Crystal & Symmetry & Method & Result \\
\hline
ordered In0.5Al0.5P0.25Sb0.75 & P-4m2 & r2SCANh & unit-cell volume 236.7 Å³; number of atoms in the cell 8 \\
AlB3N2P2 & Imm2 & DFT-r2SCAN & volume of the unit cell (16 atoms) 220.6 Å³; volume per atom 13.79 Å³ \\
LiBaCa3B3N6 & R-3m & DFT-r2SCAN & cell volume (hexagonal axes, 42 atoms) 569.8 Å³; volume per atom 13.57 Å³ \\
Mn3Co4Ga & P4/mmm & DFT-r2SCAN & unit cell volume 91.44 Å³; number of atoms in the cell 8 \\
CaGa2Al & Pnma & SevenNet-0 (machine-learned potential) & volume of the conventional unit cell 345.2 Å³; number of formula units Z 4 \\
RbGeF2Cl & P2_1/m & DFT-PBEsol & unit cell volume (10 atoms) 231.6 Å³ \\
Hf2TiAl & P4/mmm & MACE-MPA-0 (machine-learned potential) & cell volume (Z = 1) 76.66 Å³; volume per atom 19.16 Å³ \\
In4B2N4AsP & Cm & r2SCAN+D3(BJ)-ATM & cell volume V (Z = 2) 346.4 Å³ \\
fluorite cadmium fluoride & Fm-3m & DFT-PBE & unit cell volume 164.6 Å³; number of formula units Z 4 \\
BaBe2Sb2 & I4/mmm & optB88-vdW & cell volume V (Z = 2) 244.3 Å³ \\
NiAs-type aluminum arsenide & P6_3/mmc & r2SCAN+D3(BJ) & cell volume V (4 atoms) 71.00 Å³ \\
Li3AuS2 & R-3c & r2SCAN+rVV10 & conventional cell volume (hexagonal axes) 613.1 Å³; number of atoms in the cell 36 \\